Calculated properties

Ge1 Na2 Se4 Zn1 [#82]; r2SCAN+rVV10; magnetic moment 0.00 μB/formula unit
CsGaS2-mC16 [#15]; r2SCAN meta-GGA; net magnetisation 0.00 μB per formula unit